When AuBaCuSn₂ (I-4m2, #119) is calculated with r2SCAN meta-GGA, the interband imaginary permittivity ε″ at 0.5 eV is 34, the interband imaginary permittivity ε″ at 0.75 eV is 17, the interband imaginary permittivity ε″ at 1 eV is 12, the interband imaginary permittivity ε″ at 1.25 eV is 9.4, the interband imaginary permittivity ε″ at 1.5 eV is 11 and the interband imaginary permittivity ε″ at 2 eV is 15.
When electrons in BaSi2O5 (Pnma) is calculated with r²SCAN+SOC, the Seebeck coefficient (1e+18 cm⁻³ doping, 900 K) is -547 μV K⁻¹, the Seebeck coefficient (1e+19 cm⁻³ doping, 900 K) is -350 μV K⁻¹ and the Seebeck coefficient (1e+20 cm⁻³ doping, 900 K) is -166 μV K⁻¹.
We ran r2SCAN meta-GGA on UAm6O12 (R-3) (remark: metallic, and in good metals electrons carry most of the heat) and found that its Pugh ratio (K/G) is 2.43, its longitudinal speed of sound is 4.58 km/s, its speed of sound (transverse waves) is 2.36 km/s, its average sound velocity is 2.64 km/s, its Debye temperature (ΘD) is 318 K and its κ_min is 0.85 W/m-K.
We ran SOGGA on RuWO4 (I41md) and found that its formation energy from the elements is -1.63 eV per atom.
We ran r²SCAN+rVV10 shifted to the HSE06 gap on Cl₆HgNa₂Pb (R3, #146) and found that its zero-frequency electronic refractive index is 1.89, its optical dielectric constant is 3.59, its refractive index n (λ = 589 nm) is 1.96, its static electronic birefringence is 0.017, its refractive-index anisotropy at 589 nm is 0.017 and its Abbe no. is 18.
We ran r²SCAN and r²SCAN+rVV10 on Ga₂Te₃ (Cc, #9) and found that its optical dielectric constant is 9.94, its ε0 − ε∞ is 3.28, its refractive index is 3.15, its Δn is 0.146, its normal-incidence reflectance below the band gap is 0.269 and its αe is 27.9 Å³ per formula unit.
We ran PET-OMAD-S (machine-learned potential) on AgBa₂ (R-3m, #166) and found that its single-crystal elastic constant C44 is 10.01 GPa, its Hill-averaged Poisson ratio is 0.258, its aggregate compressional wave velocity VP is 1.990 km/s, its isotropic aggregate VS is 1.137 km/s and its θD from elastic constants is 103.3 K.
We ran r2SCAN meta-GGA on CGaMoV (P-3m1, #164) and found that its DOS at EF is 0.42 per eV per atom.